First-principles data

compound; space group; case; theory; remark; result
VWCrRh9; R3m; -; r2SCAN + spin-orbit coupling; -; "mL(W) with spins along the c direction 0.004 μ_B; μ_orb of W (spins ∥ a) 0.002 μ_B"
(110)-oriented Ni3 Ru1 Y4 surface; P4/mmm, no. 123; d_slab = 7.1 Å; r2SCAN+rVV10; doubtful: it includes the strain energy of another functional's geometry; surface energy σ 1.6 J/m²
Cl2 H1 La1; R3m, no. 160; -; HSE06+D3; -; volume per atom 23 Å3/atom
B1 Pd6 Si1 Sr2; R-3m, no. 166; Ba_Sr, substituted fraction x = 1/8; PBEsol; -; energy of substitution 0.3 eV